Computed values

According to r2SCAN, tetranickel nitride (Ni4N) in No. 221 has a magnetization M of 0.2 μB/atom.

At the r2SCAN level, the Ti-Nb-Fe compound TiNbFe4 in No. 216 shows a magnetization M of 1.2 μB/atom.

According to r2SCAN, the potassium indium antimonide K2InSb in No. 63 has a magnetization M of 0.0 μB/atom.

According to PBEsol, the Zr-Fe-Pd compound ZrFe4Pd in No. 216 has a magnetization M of 1.3 μB/atom.